Calculated properties

At the r2SCAN+rVV10 level, Ca2RbCsAs2 (P4mm) shows a nearest neighbours (Ca–As) of 2.95 Å, a nearest neighbours (Cs–As) of 3.58 Å and a nearest neighbours (Rb–As) of 3.59 Å.

According to r2SCAN meta-GGA, pyrite-type osmium(IV) sulfide (Pa-3) has a shear modulus of 152 GPa, a Young's modulus of 366 GPa, a Poisson ratio of 0.21, a density of 9.42 g/cm³, a hydrostatic bulk modulus of 208 GPa and a universal anisotropy index of 0.38. In the lab, it shows a density of 9.47 g/cm³ (cubic).

According to r2SCAN meta-GGA, Ni5Zn4Ga (P4/mmm) has an interband ε2 (3 eV) of 6.5 and an interband ε2 (5 eV) of 8.0.

At the HISS level, NbCdI4 (C2/m) shows a density of states within about 0.2 eV of the Fermi level of 0.243 states/eV per atom.

According to HSE06 hybrid DFT, Ga2InP2Sb (Imm2) has an energy of formation of -0.3 eV per atom.

At the PET-OMat-S (machine-learned potential) level, Zr2HfY (P4/mmm) shows a bulk modulus of 69 GPa.

According to derived from AMSET without the carriers' screening of phonons (r2SCAN's bands fitted to HSE06's, with spin-orbit coupling), and from the phonons' Boltzmann equation (r2SCAN+rVV10), K2Te3 (Pnma) has a peak figure of merit with holes at 600 K for the lattice scaled from 300 K of 0.674.

At the r2SCAN meta-GGA level, CuPtIrHf (Pmmm) shows a mean interband ε2 from 800 to 2500 nm of 17.

At the DFT-LDA level, the point defect Va_Ag^× (site 1 of 2) in AlMnAg2S4 (I-4) (32-atom cell) shows a spin polarisation near the Fermi level of 92.29 %, a net spin moment of the cell of 15 μB and a largest spin moment on one atom of 4.164 μB.

At the r2SCAN+rVV10 level, alpha-V2O5 (Pmmn) shows a net moment of 0.0 μB per atom.

At the r2SCAN meta-GGA level, RhPt2Al3 (P4/mmm) shows a states at Fermi level with spin-orbit coupling of 0.34 per eV per atom and a cohesive energy with spin-orbit coupling of 5.40 eV/atom.

At the r2SCAN meta-GGA level, ZnSbF5 (C2/c) shows a field gradient Vzz (Zn) of 8.03 ×10²¹ V/m², a field gradient's asymmetry (Zn) of 0.43, a quadrupole coupling size (Zn) of 23.7 MHz, a highest NQR line (Zn) of 6.87 MHz, a field gradient Vzz (Sb) of -25.1 ×10²¹ V/m² and a field gradient's asymmetry (Sb) of 0.54.

At the r2SCAN+rVV10 level, Pt2SiP2Se (Pca21) shows a volume of 17 Å³ per atom.

According to r2SCAN meta-GGA, Rh3Ni2V3 (Pmmm) has an electrons per atom (filled shells, V 3d) of 3.9, a band centre from the Fermi level (filled shells, V 3d) of -2.10 eV, an electrons per atom (filled shells, Ni 3d) of 8.8, a band centre from the Fermi level (filled shells, Ni 3d) of -2.21 eV, an electrons per atom (filled shells, Rh 4d) of 8.3 and a band centre from the Fermi level (filled shells, Rh 4d) of -3.39 eV.

At the r2SCAN meta-GGA level, Cs3N4H15 (I-43d) shows a distance to the next valence band of 0.00 eV.

At the PBEsol+DMFT level, Al2PtTi (P4/mmm) shows a largest lasting moment of a d shell in the paramagnet of 0.166 μB, a largest instantaneous moment of a d shell of 1.630 μB and a mass enhancement of the quasiparticles of 1.134.

According to r2SCAN+U, VRuAlO5 (P2/c) has an energy of formation of -2.3 eV per atom.

According to HSE06 hybrid DFT, the point defect Hf_Al in a-Al25Si12.5O62.5 (mean over sites) (remark: this method failed its lab check; a learned potential made the glass; HSE06 spreads holes too much in silica) has an effective correlation energy U (charge 0) of -0.01 eV.

According to r2SCAN+rVV10, GaH4Br (P1) has an electrons per atom (filled shells, Ga 4s) of 1.9, a band centre from the valence band top (filled shells, Ga 4s) of -2.94 eV, an electrons per atom (filled shells, Ga 4p) of 0.9, an electrons per atom (filled shells, H 1s) of 1.0, a band centre from the valence band top (filled shells, H 1s) of -4.98 eV and an electrons per atom (filled shells, Br 4p) of 5.3.

According to r2SCAN meta-GGA, a self-trapped electron in Ca2CuZn2P3 (P63/mmc) (remark: no self-trapped carrier was found) has a trapping energy of 0.00 eV.

According to r2SCAN+rVV10, CuAsCl (R-3m) has an energy above hull of 8 meV/atom, a cohesive energy of 3.29 eV/atom and a density of 4.66 g/cm³.

At the r2SCAN meta-GGA level, Li3ClF2 (Immm) shows a distance to the next valence band of 0.61 eV.

At the r2SCAN meta-GGA level, AlZnCo2 (P4/mmm) shows a plasma frequency of 4.75 eV, a rms Fermi velocity of 4.76 ×10⁵ m/s, a resistivity times mean free path of 10.7 ×10⁻¹⁶ Ω m², a lowest plasma frequency of 4.52 eV, a highest plasma frequency of 4.85 eV and a resistivity times mean free path along best axis of 10.2 ×10⁻¹⁶ Ω m².

At the Boltzmann equation in the hybrid HSE06 level, zabuyelite (dilithium carbonate) (C2/c) (temperature: 300) shows a mean lattice thermal conductivity at 300 K by the Boltzmann equation in HSE06 of 6.97 W/(m K), a lattice thermal conductivity in its worst direction at 300 K by the Boltzmann equation in HSE06 of 4.38 W/(m K), a ratio of the best direction's lattice thermal conductivity to the worst's at 300 K by the Boltzmann equation in HSE06 of 2.04, a mean width of the phonons, as a share of their frequency, at 300 K by the Boltzmann equation in HSE06 of 3.39 % and a share of the lattice thermal conductivity that is tunnelling between modes at 300 K by the Boltzmann equation in HSE06 of 6.46 %. Experiment gives it a thermal conductivity of 1.463 W/(m K) (solid).